DFT results

- As2S4Sr in #1: r²SCAN unit cell volume 184.3 Å³, number of atoms in the cell 7
- Sc2CoNiC in P4/mmm: r²SCAN unit cell volume 72.10 Å³, number of atoms in the cell 5
- Hf2NTaTi in #123: HSE06 unit cell volume 82.41 Å³, number of atoms in the cell 5
- CaRu2As2 in I4/mmm: PBEsol unit cell volume 176.7 Å³, number of atoms in the cell 10, volume per atom 17.67 Å³
- AsClInLi in #160: MACE-MPA-0 (machine-learned potential) unit cell volume (hexagonal axes, Z = 3) 320.6 Å³, volume per atom 26.72 Å³
- Ag3Sb in #59: PET-OMat-S (machine-learned potential) unit cell volume (8 atoms) 158.5 Å³
- Ag2Ti in #191: optB88-vdW unit cell volume (3 atoms) 51.93 Å³, volume per atom 17.31 Å³
- Sc3AgGa2 in P4/mmm: HSE06 unit cell volume (Z = 1) 115.6 Å³
- SbSe5 in P2/m: r²SCAN unit cell volume (6 atoms) 152.8 Å³, volume per atom 25.46 Å³
- AsHMgRa in #156: HSE06 unit cell volume 95.09 Å³, number of formula units Z 1, volume per atom 23.77 Å³
- Se8V3W in #8: rVV10 unit cell volume 501.4 Å³, number of formula units Z 2, volume per atom 20.89 Å³
- NiAs-type PtSb in #194: r²SCAN-L unit cell volume 85.72 Å³, number of atoms in the cell 4
- OsGe in P213: r²SCAN unit cell volume (8 atoms) 117.9 Å³
- HfNbSnTi in #99: HSE12 unit cell volume 77.65 Å³, number of atoms in the cell 4
- hafnium silicate in #65: PBEsol unit cell volume (Z = 2) 121.8 Å³
- MgBe2N2 in P-3m1: TPSS unit cell volume 38.60 Å³, number of atoms in the cell 5
- HfRuIrAl in F-43m: r²SCAN unit cell volume 244.0 Å³, number of atoms in the cell 16
- In2AsSb in C2/m: HSE06 unit cell volume 203.2 Å³, number of formula units Z 2, volume per atom 25.40 Å³
- Cr2Hf in #227: HSE06 unit cell volume (24 atoms) 347.2 Å³
- MgPdScSn in #216: HSE06 unit cell volume 310.8 Å³, number of atoms in the cell 16
- Cu4Fe2GeS8Si in #6: PBEsol unit cell volume (16 atoms) 281.0 Å³
- Pb3Bi2Po2S4 in R-3m: r²SCAN+rVV10 unit cell volume (hexagonal axes, Z = 3) 965.2 Å³
- As2Cs2CuRh2S2Zn in #115: r²SCAN unit cell volume 232.9 Å³, number of atoms in the cell 10
- SrCO2 in Imm2: r²SCAN unit cell volume 125.4 Å³, number of formula units Z 2